DFT results

Compound, Symmetry, Theory, Result
Cu4RuTa, F-43m, MACE-MPA-0 (machine-learned potential), unit-cell volume (Z = 4) 304.6 Å³
AsB2Cs6P3, P1, GGA-PBEsol, volume of the conventional unit cell (Z = 1) 429.4 Å³